Simulation summary

Task: estimate the r²SCAN+rVV10 result for silica (Cc).
Answer: D$_{calc}$ 2.31 g/cm^3, ΔE vs. competing phases 23 meV/atom and cohesive energy of the solid 6.54 eV atom⁻¹
Measurements on SiO2 (Cc) find a density of 2.27 g/cm³ (low tridymite (monoclinic), 293 K). Measurements on SiO2 (quartz, P3121) find a cohesive energy of 446 kcal/mol (298 K).

Q: What does GGA-PBEsol give for GaAl$_2$P$_2$Sb (Cm)?
A: The D$_{calc}$ is 3.712 g/cm^3, the mean distance to the closest neighbouring atom is 2.409 Å, the lattice parameter along the a axis is 13.32 Å, the cell parameter along the b axis is 4.017 Å, the unit cell dimension c is 5.680 Å and the β (conventional cell) is 115.2 deg.